| formula | symmetry | functional | result |
|---|---|---|---|
| Rb3LuGe3O9 | P63/mmc | DFT-r2SCAN | net magnetic moment μ 0.0 μ_B/atom |
| orthorhombic CsHgCl3 | Pmm2 | DFT-HSE06 | theoretical minimum direct band gap 3.99 eV; ρ 4.37 g/cc; energy relative to the most stable decomposition products 8 meV atom⁻¹ |
| hexagonal RbNiBr3 | P6_3/mmc | DFT-PBE | net magnetic moment μ 0.0 μ_B/atom |
| monoclinic Zn3Te2Br2 | Cm | r2SCAN+rVV10 | ρ 4.96 g/cc; energy relative to the most stable decomposition products 54 meV atom⁻¹; cohesive energy Ec 2.54 eV/atom |